Simulation summary

compound; symmetry; method; remark; a-axis lattice thermal conductivity κ_lat at 300 K (r2SCAN+U, phonon BTE) [W/m-K]; lattice thermal conductivity along the b axis at 300 K (BTE, r2SCAN+U) [W/m-K]; c-axis lattice thermal conductivity at 300 K from the Boltzmann transport equation with r2SCAN+U [W/m-K]; largest eigenvalue of κ_lat (r2SCAN+U, phonon BTE, T = 300 K) [W/m-K]; orientation-averaged κph at 300 K with all elements monoisotopic (Boltzmann transport, r2SCAN with a Hubbard U correction) [W/m-K]
Ca3Mg2Fe(CO3)6; P-1, No. 2; r2SCAN+U; without scattering by spins; 5.04; 4.43; 4.16; 5.04; 4.59
infinite-layer SrFeO2; P4/mmm, No. 123; r2SCAN+U; without scattering by spins; 8.57; 8.57; 4.82; 8.57; 7.35